Crystal; Space group; Theory; Result
ScInZr2N4 (scandium indium zirconium nitride); No. 65; r²SCAN+SOC; "conventional cell volume 193.0 Å³; number of atoms in the cell 16"
Pd3As (palladium arsenide); No. 86; HSE06 hybrid DFT; "conventional cell volume 486.7 Å³; number of atoms in the cell 32"
SnTi2O6; C2; DFT (PBEsol); "conventional cell volume 337.5 Å³; number of formula units Z 2"
Cs3Rb2Au5; R-3m; r2SCAN meta-GGA; "conventional cell volume (hexagonal axes) 1367 Å³; number of formula units Z 3"
Cs2RbInF6 (cesium rubidium indium fluoride); No. 225; DFT (PBE); "conventional cell volume 894.9 Å³; number of atoms in the cell 40"
CaLuAgTe3 (calcium lutetium silver telluride); No. 160; r²SCAN+rVV10; "conventional cell volume (hexagonal axes) 556.2 Å³; number of formula units Z 3"
intermetallic BaLaAl4; No. 191; r2SCAN meta-GGA; "conventional cell volume (6 atoms) 172.0 Å³; volume per atom 28.67 Å³"
AgPbBr3; Pm; DFT (PBEsol); "conventional cell volume (Z = 1) 178.7 Å³; volume per atom 35.75 Å³"
intermetallic PtAl3; No. 11; PET-MAD-S 1.6 (machine-learned potential); "conventional cell volume 124.7 Å³; number of atoms in the cell 8; volume per atom 15.59 Å³"
Ga4As3Bi; Pmm2; GFN1-xTB (tight binding); conventional cell volume (Z = 1) 217.4 Å³
ordered Si0.5Ge0.5; No. 187; SCAN+rVV10; conventional cell volume (8 atoms) 167.8 Å³
IrZnIn2; P63/mmc; r2SCAN meta-GGA; "conventional cell volume 147.1 Å³; number of atoms in the cell 8"
hexagonal NbB2; -; r2SCAN meta-GGA; conventional cell volume (Z = 1) 27.69 Å³
CoSi2 (cobalt silicide); No. 140; r²SCAN+rVV10; "conventional cell volume 141.2 Å³; number of formula units Z 4"
pyrite-type PtBi2; Pa-3; r²SCAN+rVV10; "conventional cell volume 305.3 Å³; number of formula units Z 4; volume per atom 25.44 Å³"
Ta31Sb5Se4; P4; r2SCAN meta-GGA; conventional cell volume (40 atoms) 755.2 Å³